Calculated properties

Within r²SCAN+rVV10, C₆H₁₀MnN₈O [P1̄, #2] is found to have an exfoliation energy of 25.3 meV/Å², an exfoliation energy of 29 meV/atom, an exfoliation energy without relaxing the layer of 30.8 meV/Å² and a layer ionisation energy of 4.44 eV.
NiPSe₃ [R3̄, #148] was studied in r²SCAN+rVV10, where its exfoliation energy equals 17.9 meV/Å², its exfoliation energy equals 59 meV/atom, its layer ionisation energy equals 5.79 eV and its layer electron affinity equals 4.37 eV.
Within r²SCAN+rVV10, TlGeF₃ [P2₁/m, #11] is found to have an exfoliation energy of 20.3 meV/Å², an exfoliation energy of 56 meV/atom and a layer ionisation energy of 6.58 eV.
PdPt₃S₈ [R3̄m, #166] was studied in r²SCAN+rVV10, where its exfoliation energy equals 19.7 meV/Å², its exfoliation energy equals 71 meV/atom and its exfoliation energy from a better stacking equals 22.0 meV/Å².
Sb(SO4)2 [P-3m1] was studied in r²SCAN+rVV10, where its exfoliation energy equals 27.6 meV/Å², its exfoliation energy equals 61 meV/atom, its layer states at Fermi level equals 0.18 per eV per atom, its layer work function equals 7.87 eV and its layer thickness between outermost nuclei equals 6.49 Å.
Within r²SCAN+D4, tetradymite-type Sb₂Te₂Se is found to have an exfoliation energy of 16.3 meV/Å².
Zr₂Te₄O₁₁Br₂ [P1̄, #2] was studied in r²SCAN+rVV10, where its exfoliation energy equals 32.7 meV/Å², its exfoliation energy equals 69 meV/atom and its exfoliation energy without relaxing the layer equals 41.2 meV/Å².
Within r²SCAN+rVV10, Sb₂OTe₂ [C2/m, #12] is found to have an exfoliation energy of 25.9 meV/Å², an exfoliation energy of 123 meV/atom and a layer ionisation energy of 4.73 eV.
Within r²SCAN+U+rVV10, PaTiCl6 [C2/m] is found to have an exfoliation energy of 12.9 meV/Å², an exfoliation energy of 63 meV/atom and a layer ionisation energy of 5.32 eV.
C₁₀H₁₁CoNO₈ [P2₁, #4] was studied in r²SCAN+rVV10, where its exfoliation energy equals 50.5 meV/Å², its exfoliation energy equals 40 meV/atom, its exfoliation energy without relaxing the layer equals 83.5 meV/Å² and its layer ionisation energy equals 6.18 eV.
AlGeSe [R3̄m, #166] was studied in r²SCAN+rVV10, where its exfoliation energy equals 14.9 meV/Å².
BiRuO₅ [P1, #1] was studied in r²SCAN+rVV10, where its exfoliation energy equals 16.5 meV/Å².
Within r²SCAN+rVV10, USe₂Cl₂ [C2/m, #12] is found to have an exfoliation energy of 14.4 meV/Å² and an exfoliation energy without the dispersion term of 2.76 meV/Å².
TaRhTe₄ [Pmn2₁, #31] was studied in r²SCAN+rVV10, where its exfoliation energy equals 23.3 meV/Å², its exfoliation energy equals 93 meV/atom, its layer work function equals 4.63 eV, its layer thickness between outermost nuclei equals 3.97 Å and its layer spacing in the crystal equals 6.66 Å.